First-principles data

With r2SCAN+U, we obtain for monoclinic ScCeNa2Cl8 (space group P2/m) a depth of the opposite-spin VBM below the overall VBM of 1.65 eV and a fully spin-polarised energy range at the bottom of the conduction band of 0.36 eV. Calculations on BaMn(PO4)2 (space group P-3) with r2SCAN+U yield a depth of the opposite-spin VBM below the overall VBM of 0.07 eV and a fully spin-polarised energy range at the bottom of the conduction band of 0.72 eV. With r2SCAN, we obtain for triclinic Eu2(C2O4)(HPO3)2·4H2O (space group P-1) a depth of the opposite-spin VBM below the overall VBM of 0.14 eV and a fully spin-polarised energy range at the bottom of the conduction band of 3.60 eV. With r2SCAN, we obtain for RbKTcF6 (space group P-31c) a depth of the opposite-spin VBM below the overall VBM of 2.65 eV and a fully spin-polarised energy range at the bottom of the conduction band of 1.32 eV. Calculations on NaLi2TiCl6 (space group P1) with r2SCAN+U yield a depth of the opposite-spin VBM below the overall VBM of 1.71 eV and a fully spin-polarised energy range at the bottom of the conduction band of 0.65 eV. With r2SCAN, we obtain for triclinic RuPbF6 (space group P-1) a depth of the opposite-spin VBM below the overall VBM of 0.65 eV and a fully spin-polarised energy range at the bottom of the conduction band of 1.20 eV. Calculations on triclinic Cs2KCmF6 (space group P-1) with r2SCAN yield a depth of the opposite-spin VBM below the overall VBM of 2.72 eV and a fully spin-polarised energy range at the bottom of the conduction band of 0.07 eV. Calculations on monoclinic MoP2O7 (space group P2_1) with r2SCAN+U yield a depth of the opposite-spin VBM below the overall VBM of 1.38 eV and a fully spin-polarised energy range at the bottom of the conduction band of 1.15 eV. Calculations on orthorhombic MgCeTlS3 (space group Pnma) with r2SCAN+rVV10 yield a depth of the opposite-spin VBM below the overall VBM of 1.16 eV and a fully spin-polarised energy range at the bottom of the conduction band of 0.45 eV. With r2SCAN, we obtain for tetragonal IrK3O4 (space group I4/mmm) a depth of the opposite-spin VBM below the overall VBM of 0.87 eV and a fully spin-polarised energy range at the bottom of the conduction band of 0.44 eV. With r2SCAN+rVV10, we obtain for orthorhombic Rh3Fr2S4 (space group Fmmm) a depth of the opposite-spin VBM below the overall VBM of 0.74 eV and a fully spin-polarised energy range at the bottom of the conduction band of 1.16 eV. Calculations on trigonal Pu2GaBa3O9 (space group P3) with r2SCAN+U yield a depth of the opposite-spin VBM below the overall VBM of 0.92 eV and a fully spin-polarised energy range at the bottom of the conduction band of 0.48 eV. With r2SCAN+rVV10, we obtain for rhombohedral NpHo3Cs3S8 (space group R-3m) a depth of the opposite-spin VBM below the overall VBM of 0.60 eV and a fully spin-polarised energy range at the bottom of the conduction band of 0.73 eV. With r2SCAN+U+rVV10, we obtain for Tutton salt Tl2Mn(SO4)2·6H2O a depth of the opposite-spin VBM below the overall VBM of 1.22 eV and a fully spin-polarised energy range at the bottom of the conduction band of 0.00 eV. With r2SCAN+U, we obtain for rhombohedral FeU3P6O24 (space group R3) a depth of the opposite-spin VBM below the overall VBM of 0.31 eV and a fully spin-polarised energy range at the bottom of the conduction band of 0.22 eV. With r2SCAN+U, we obtain for monoclinic V3FeO8 (space group C2) a depth of the opposite-spin VBM below the overall VBM of 2.63 eV and a fully spin-polarised energy range at the bottom of the conduction band of 0.89 eV. Calculations on K2LaUS4 (space group P2/m) with r2SCAN+rVV10 yield a depth of the opposite-spin VBM below the overall VBM of 2.76 eV and a fully spin-polarised energy range at the bottom of the conduction band of 0.26 eV. Calculations on orthorhombic NpAgCsS3 (space group Cmcm) with r2SCAN+rVV10 yield a depth of the opposite-spin VBM below the overall VBM of 0.36 eV and a fully spin-polarised energy range at the bottom of the conduction band of 0.82 eV. With r2SCAN+U+rVV10, we obtain for Pb2Cu3O2(NO3)2(SeO3)2 (space group Cmc21) a depth of the opposite-spin VBM below the overall VBM of 0.28 eV and a fully spin-polarised energy range at the bottom of the conduction band of 1.41 eV. Calculations on tetragonal CrInSbO6 (space group P4_2nm) with r2SCAN+U yield a depth of the opposite-spin VBM below the overall VBM of 0.25 eV and a fully spin-polarised energy range at the bottom of the conduction band of 1.88 eV. Calculations on trigonal BaMoP2O8 (space group P-3) with r2SCAN+U yield a depth of the opposite-spin VBM below the overall VBM of 1.29 eV and a fully spin-polarised energy range at the bottom of the conduction band of 1.23 eV.